First-principles data

We ran DFT-r2SCAN on Mo-Ti-Al-Nb glass (16 at.% Ti, 14 at.% Al and 12 at.% Nb, balance Mo) (remark: a learned potential made the glass; some cells are partly ordered; this method failed its lab check) and found that its combined electronic and vibrational thermal conductivity at 100 K is 2.35 W/(m K), its combined electronic and vibrational thermal conductivity at 150 K is 3.36 W/(m K), its combined electronic and vibrational thermal conductivity at 200 K is 4.32 W/(m K), its combined electronic and vibrational thermal conductivity at 250 K is 5.27 W/(m K), its combined electronic and vibrational thermal conductivity at 400 K is 8.10 W/(m K) and its combined electronic and vibrational thermal conductivity at 500 K is 10.0 W/(m K).
When Cu-Y-Si-Al glass (21 at.% Y, 15 at.% Si and 8 at.% Al, balance Cu) is calculated with DFT-r2SCAN (remark: a learned potential made the glass; this method failed its lab check), the combined electronic and vibrational thermal conductivity at 600 K is 8.78 W/(m K).
We ran DFT-r2SCAN on Cu-Y glass (26 at.% Y, balance Cu) (remark: a learned potential made the glass; this method failed its lab check) and found that its combined electronic and vibrational thermal conductivity at 100 K is 2.63 W/(m K), its combined electronic and vibrational thermal conductivity at 150 K is 3.73 W/(m K), its combined electronic and vibrational thermal conductivity at 200 K is 4.78 W/(m K), its combined electronic and vibrational thermal conductivity at 250 K is 5.80 W/(m K), its combined electronic and vibrational thermal conductivity at 400 K is 8.83 W/(m K) and its combined electronic and vibrational thermal conductivity at 500 K is 10.9 W/(m K).
We ran DFT-r2SCAN on amorphous Ni62Zr25Si13 (remark: a learned potential made the glass; this method failed its lab check) and found that its combined electronic and vibrational thermal conductivity at 600 K is 9.20 W/(m K).